triclinic V$_{2}$O$_{3}$F$_{3}$ (P1, no. 1)
functional: r²SCAN+U
magnetic moment per formula unit: 0.00 μB

trigonal Ta$_{9}$Bi$_{2}$N$_{4}$ (P$\bar{3}$, no. 147)
functional: DFT (r2SCAN)
total spin moment: 0.00 μB/formula unit

C14H20CoSi2 (P21)
functional: r²SCAN+rVV10
magnetic moment: 1.00 μB/formula unit

orthorhombic U$_{2}$NiP (Pnma, no. 62)
functional: DFT (r2SCAN)
net moment per formula unit: 0.00 μB

hexagonal W$_{2}$Be$_{2}$C$_{3}$ (P6$_{3}$/mmc, no. 194)
functional: DFT (r2SCAN)
magnetic moment per formula unit: 0.00 μB

monoclinic SrPd$_{2}$F$_{6}$ (C2/m, no. 12)
functional: r²SCAN+rVV10
magnetic moment per formula unit: 0.00 μB

anatase-type tin dioxide (I4$_{1}$/amd, no. 141)
functional: DFT (r2SCAN)
magnetic moment: 0.00 μB/formula unit

trigonal Sr$_{3}$MgAs$_{6}$O$_{18}$I$_{2}$ (P3, no. 143)
functional: r²SCAN+rVV10
magnetic moment per formula unit: 0.00 μB

Bi2TiAlO6 (I4mm, no. 107)
functional: DFT (PBE)
remark: another spin order may be lower
total magnetic moment: 0.63 μB per formula unit

rhombohedral Mg$_{2}$Cr$_{3}$VO$_{8}$ (R$\bar{3}$m, no. 166)
functional: r²SCAN+U
M$_{tot}$ per f.u.: 1.00 Bohr magnetons

HfMo2 (Fd-3m)
functional: OFR2
total spin moment per formula unit: 0.00 μB

Zn3TeS2 (Cc)
functional: DFT (r2SCAN)
magnetic moment: 0.00 μB/formula unit

monoclinic Sr$_{39}$LaCu$_{15}$CdO$_{64}$ (C2, no. 5)
functional: r²SCAN+U
net moment: 0.00 μB/formula unit

orthorhombic Ba$_{2}$AlHF$_{6}$ (Pnma, no. 62)
functional: r²SCAN+rVV10
magnetic moment: 0.00 μB/formula unit

hexagonal SrAuSb (P6$_{3}$/mmc, no. 194)
functional: r²SCAN+rVV10
total spin moment: 0.00 μB/formula unit

monoclinic Sc$_{8}$MnZn$_{2}$ (C2/m, no. 12)
functional: DFT (r2SCAN)
magnetic moment: 0.00 μB/formula unit

tetragonal BaSrIrO$_{4}$ (I4mm, no. 107)
functional: vdW-DF-C09
magnetic moment per formula unit: 0.18 μB

trigonal Ag$_{2}$PdF$_{6}$ (P$\bar{3}$1m, no. 162)
functional: DFT (r2SCAN)
total spin moment: 0.00 μB per formula unit

orthorhombic MnFeF$_{4}$ (Pnc2, no. 30)
functional: r²SCAN+U
M$_{tot}$: 0.00 μB per formula unit

cubic MnAg$_{2}$Sn (Fm$\bar{3}$m, no. 225)
functional: MS2
remark: another spin order may be lower
total magnetic moment per formula unit: 4.29 μB

trigonal CdMnTe$_{2}$ (P312, no. 149)
functional: DFT (r2SCAN)
remark: not the ground state
M$_{tot}$ per f.u.: 4.98 Bohr magnetons

orthorhombic Cs$_{2}$Zn$_{3}$PbSb$_{4}$ (C222, no. 21)
functional: DFT (r2SCAN)
total magnetic moment: 0.00 μB/formula unit

C34H28CoN4O10 (P-1)
functional: r²SCAN+rVV10
net moment: 3.00 μB/formula unit

tetragonal TaZrTi$_{2}$O$_{8}$ (P422, no. 89)
functional: SCAN
remark: another spin order may be lower
magnetic moment: 1.00 μB/formula unit